Calculated properties

Compound	Space group	Functional	Result
Ba₄Mo₃O₁₀	I4/mmm	r2SCAN+U	volume of the conventional unit cell (Z = 2) 496.7 Å³
Sn2GeSi5	R3m	PBE	volume of the conventional unit cell (hexagonal axes) 1181 Å³; number of atoms in the cell 48
Li₂C₆H₂O₄·2H₂O	C2/m	r2SCAN	volume of the conventional unit cell (Z = 4) 717.6 Å³
ordered Hf₀.₅Zr₀.₅Ga₃	I4mm	PBEsol	volume of the conventional unit cell 265.4 Å³; number of atoms in the cell 16
Ga3In3P2Sb4	Cm	PET-OMAD-S (machine-learned potential)	volume of the conventional unit cell 678.1 Å³; number of atoms in the cell 24; volume per atom 28.25 Å³
Pb₃Si₅	Amm2	r2SCAN	volume of the conventional unit cell 429.2 Å³; number of formula units Z 2; volume per atom 26.83 Å³
C₁₅H₁₅NO₃S	P1̄	r2SCAN+rVV10	volume of the conventional unit cell (Z = 2) 653.8 Å³
Ga₄O₈Sn	C2/m	PBE	volume of the conventional unit cell (26 atoms) 314.1 Å³
BaO₆SrZr₂	P4/mmm	TPSS	volume of the conventional unit cell 147.0 Å³; number of formula units Z 1
GeHf₂O₈Si	I4̄m2	PBEsol	volume of the conventional unit cell 266.4 Å³; number of atoms in the cell 24
CsRbH2Br3Cl	C2	SCAN+rVV10	volume of the conventional unit cell (16 atoms) 491.3 Å³; volume per atom 30.70 Å³
Co₃Cu₅Ni₆	Cm	EAM (force field)	volume of the conventional unit cell (28 atoms) 318.1 Å³
C₃CoP₃Sr₃	P6₃/m	PBEsol	volume of the conventional unit cell (20 atoms) 420.5 Å³; volume per atom 21.02 Å³
HfTaCSi	R3m	PET-OMat-S (machine-learned potential)	volume of the conventional unit cell (hexagonal axes, 12 atoms) 177.9 Å³; volume per atom 14.83 Å³
Y2Sc6Sb7As	Imm2	PBEsol	volume of the conventional unit cell 797.7 Å³; number of formula units Z 2
Ni₃V₄	P6/mmm	MACE-MPA-0 (machine-learned potential)	volume of the conventional unit cell (Z = 1) 85.19 Å³
CHf₂N₂Nb	I4mm	PET-OMat-S (machine-learned potential)	volume of the conventional unit cell 140.9 Å³; number of atoms in the cell 12
Y3TaO7	C2221	PBEsol	volume of the conventional unit cell 576.3 Å³; number of formula units Z 4; volume per atom 13.10 Å³
GaY₃Zn₂	P4/mmm	HSE06	volume of the conventional unit cell 138.2 Å³; number of atoms in the cell 6
Zr2AlSi2	C2/c	PBEsol	volume of the conventional unit cell (20 atoms) 334.0 Å³
S₇SeSn₂Ta₂	P3m1	r2SCAN+rVV10	volume of the conventional unit cell 259.3 Å³; number of atoms in the cell 12
Br₂ISc₂	C2/m	HSEsol	volume of the conventional unit cell (20 atoms) 621.2 Å³; volume per atom 31.06 Å³
FKO₂Ru	I4₁/a	r2SCAN	volume of the conventional unit cell 570.8 Å³; number of formula units Z 8; volume per atom 14.27 Å³
TaNb2Ge6	C222	PBE	volume of the conventional unit cell 295.8 Å³; number of atoms in the cell 18